AuPS2 (space group Cm); HSE06+D3; shortest S–neighbor distance in the first coordination shell 1.924 Å; distance from sulfur to the furthest atom in its first coordination sphere 2.103 Å